Simulation summary

- TiSi$_3$C$_4$ (Cm): r²SCAN+D3(BJ)-ATM cell volume 174.9 Å³, number of formula units Z 2